Computed values

With optB86b-vdW, we obtain for platinum dioxide (PtO$_2$) [R$\bar{3}$m, rhombohedral] a magnetic moment of 0.00 μB/formula unit. Calculations on TlZn$_2$GaTe$_4$ [Ama2, orthorhombic] with DFT-r2SCAN yield a magnetic moment of 0.00 μB/formula unit. Calculations on ScPtAl [Cmcm, orthorhombic] with BEEF-vdW yield a magnetic moment of 0.00 μB/formula unit. With DFT-r2SCAN, we obtain for Ta$_4$V$_{13}$W$_2$CrB$_{16}$ [I4/m, tetragonal] a magnetic moment of 0.00 μB/formula unit. Calculations on BiCoTe [P2$_1$3, cubic] with r2SCAN+rVV10 yield a magnetic moment of 0.00 μB/formula unit. With DFT-HSE06, we obtain for MoInO$_4$ [P2$_1$/c, monoclinic] a magnetic moment of 1.00 μB/formula unit. Calculations on SrNbVO$_6$ [Pnc2, orthorhombic] with DFT-r2SCAN yield a magnetic moment of 0.00 μB/formula unit. Calculations on CaLaGaTiO6 [Pc] with r2SCAN+U yield a magnetic moment of 0.00 μB/formula unit. Calculations on manganese(II) sulfide (MnS) [Fm$\bar{3}$m, cubic] with DFT (LDA) (remark: not the ground state) yield a magnetic moment of 4.14 μB/formula unit. With DFT-r2SCAN, we obtain for Fe3Pt4Ag [P4/mmm] a magnetic moment of 11.03 μB/formula unit. Calculations on Na2MgBi2 [P4/nmm] with r2SCAN+rVV10 yield a magnetic moment of 0.00 μB/formula unit. With DFT-r2SCAN, we obtain for CuCrTiS$_4$ [P2, monoclinic] a magnetic moment of 0.00 μB/formula unit. With r2SCAN+rVV10, we obtain for magnesium molybdate (MgMoO$_4$) [R$\bar{3}$, rhombohedral] a magnetic moment of 0.00 μB/formula unit. Calculations on silver cyanate (AgOCN) [P2$_1$/m, monoclinic] with DFT-r2SCAN yield a magnetic moment of 0.00 μB/formula unit. With r2SCAN+rVV10, we obtain for Ag$_2$CdSiSe$_3$S [Cm, monoclinic] a magnetic moment of 0.00 μB/formula unit. Calculations on LiLuF4 [I41/a] with DFT-r2SCAN yield a magnetic moment of 0.00 μB/formula unit.